Simulation summary

Crystal	Space group	Method	Result
Ag2HgSnS3Te	Cm	HSE06	cell volume V 430.5 Å³; number of formula units Z 2
FeRh2In	P4/mmm	N12	cell volume V 58.85 Å³; number of atoms in the cell 4
MgZn2O3	P3m1	MACE-MPA-0+D3(BJ) (machine-learned potential)	cell volume V (6 atoms) 72.46 Å³
Cu3Ge	P63/mmc	r2SCAN	cell volume V (8 atoms) 106.2 Å³
YAlO3	P63cm	r2SCAN	cell volume V (Z = 6) 350.1 Å³
Ca23MgZr4O32	Cmmm	r²SCAN0	cell volume V (Z = 2) 1703 Å³
BaLaPd2Ga2	P-3m1	HSE06	cell volume V (Z = 1) 150.4 Å³
PdPt2I6	P-1	r²SCAN+rVV10	cell volume V 580.3 Å³; number of atoms in the cell 18
TaFe2B4	Immm	PBEsol	cell volume V (14 atoms) 117.3 Å³; volume per atom 8.377 Å³
SrSO4	P21/c	r²SCAN+rVV10	cell volume V (24 atoms) 313.0 Å³
TaS5	P21/m	r²SCAN+D4	cell volume V 259.3 Å³; number of formula units Z 2
CsRbAgBi	P21/m	optB88-vdW	cell volume V 327.0 Å³; number of formula units Z 2; volume per atom 40.87 Å³
Hf2MnCo3	R-3m	r2SCAN	cell volume V (hexagonal axes, 18 atoms) 252.9 Å³; volume per atom 14.05 Å³
RbLiSiF6	P312	BLYP	cell volume V 141.2 Å³; number of atoms in the cell 9
Cu2NiIn	R3m	r2SCAN	cell volume V (hexagonal axes) 2111 Å³; number of atoms in the cell 156; volume per atom 13.53 Å³
ordered Pt3Sb0.5As0.5	I4mm	PET-OMAD-S (machine-learned potential)	cell volume V (16 atoms) 257.0 Å³
ReMoSSe3	P3m1	LDA	cell volume V 109.9 Å³; number of atoms in the cell 6
Pd4Au	Immm	MACE-MPA-0 (machine-learned potential)	cell volume V (Z = 2) 160.5 Å³; volume per atom 16.05 Å³
FrK2NbO4	I-42m	HSE06	cell volume V (Z = 2) 358.0 Å³; volume per atom 22.38 Å³
Ta2W2Se5Te3	P3m1	PBE+D3(BJ)	cell volume V 264.4 Å³; number of formula units Z 1
A-site-ordered perovskite YCu3Mn4O12	-	r²SCAN+U	cell volume V 382.0 Å³; number of formula units Z 2
Sc2SbP	P63/mmc	r²SCAN+rVV10	cell volume V 174.4 Å³; number of formula units Z 2
Rb2SrCaP2	P-4m2	HSE06	cell volume V (6 atoms) 211.3 Å³; volume per atom 35.22 Å³
D019 WCo3	-	r2SCAN	cell volume V 90.84 Å³; number of formula units Z 2